According to r2SCAN meta-GGA, a Ga atom occupying a Sn lattice site next to a K atom occupying a Sn lattice site in alpha-SnO (space group #129) has a transition level above valence band (0/-2) of 0.21 eV.
At the HSE06 with spin–orbit coupling level, chalcopyrite AgGaSe2 shows a undoped carriers of each sign (900 K) of 3.3e+15 per cm³.
According to r2SCAN meta-GGA, a neutral Al vacancy in Nb2Mo4IrAl (space group Pm) (32-atom cell) has a density of states within about 0.4 eV of the Fermi level of 0.963 states/eV per atom.
According to r2SCAN meta-GGA, Hf2Ni2Pd (space group #127) has a states at the Fermi level of 0.61 per eV per atom.
According to r2SCAN+rVV10, CsSbH2Cl8 (space group #2) has a quadrupole coupling size (Sb) of 39.5 MHz, a highest NQR line (Sb) of 10.5 MHz, a field gradient Vzz (H) of 2.26 ×10²¹ V/m², a field gradient's asymmetry (H) of 0.01, a quadrupole coupling size (H) of 0.156 MHz and a highest NQR line (H) of 0.117 MHz.
At the r2SCAN meta-GGA level, Hf3Pd2PtAl3 (space group #174) shows an absorption of a small sphere in water (400 to 700 nm) of 13 μm²/μm³ and an absorption of a small sphere in water (700 to 1350 nm) of 3.7 μm²/μm³.
At the r2SCAN+rVV10 level, C2H9GeNO (space group Pnma) shows a hole mass (along a) of 1.3 m_e and a hole mass (along c) of 2.0 m_e.
According to r2SCAN with HSE06 band edges, N on Se's site in Zn3BeSe4 (space group P-43m) (in the growth that favours it most) has a formation energy with Fermi level in mid gap of 2.15 eV.